Simulation summary

At the r2SCAN meta-GGA level, SrGa3Ge (strontium gallium germanide) (#107) shows a n(Ge 4p) per atom summed over filled states of 3.0 and an occupied Ge 4p band center relative to the Fermi level of -3.64 eV.